Calculated properties

[r2SCAN+rVV10 and r2SCAN] KZnAs in P-6m2: electron Fröhlich parameter αe = 0.326, electron polaron stabilization energy = 7.5 meV, electron polaron mass = 0.092 m0, hole Fröhlich coupling constant = 0.713, polaron binding energy for holes = 16 meV
[r2SCAN meta-GGA] V12Rh3Ir in Pmmm, no. 47: average QTAIM atomic volume of V = 10.8 Å³, average QTAIM atomic volume of Rh = 20.5 Å³, average QTAIM atomic volume of Ir = 22.6 Å³
[r2SCAN+rVV10] BaGa2Bi2 in I4/mmm, no. 139: computed energy gap including spin-orbit interaction = 0.00 eV
[r2SCAN with the RPA's correction] Heusler Pd2TiAl: RPA-corrected mean E_vac for a set of vacancies = 1.36 eV
[DFT (PBEsol)] CsNaAuBi in Ama2, no. 40: θD from the mean sound velocity = 97.60 K
[r2SCAN meta-GGA] Dy6SbO12 in R-3, no. 148: nearest-neighbour bond length d(Sb–O) = 2.00 Å, nearest-neighbour bond length d(Dy–O) = 2.21 Å
[r2SCAN with HSE06 band edges] AlSb (001)–ZrSi2 interface (remark: this method failed a lab check: a barrier's change between two contacts on one III–V crystal; this method failed a lab check: a barrier's change between two nitrides or other such compounds on Si or Ge): n-type Schottky barrier = 0.67 eV, p-type Schottky barrier = 0.90 eV
[r2SCAN+rVV10] film of orthorhombic Ni2Si (001) on orthorhombic BiGaO3 (001): shortest distance across the interface = 1.66 Å, interfacial dipole = 0.677 eV